Simulation summary

[HSEsol] Li10ZnSn4Te5Se9 in R3: cell volume V (hexagonal axes) = 2330 Å³, number of atoms in the cell = 87, volume per atom = 26.78 Å³
[r2SCAN] Sc2TaWC4 in R-3m: unit-cell volume (hexagonal axes, 24 atoms) = 273.4 Å³
[PBE] Li8Pb3 in R-3m: volume of the unit cell (hexagonal axes) = 633.3 Å³, number of formula units Z = 3
[r2SCAN] TiSnF6 in P1: cell volume V (Z = 2) = 230.9 Å³, volume per atom = 14.43 Å³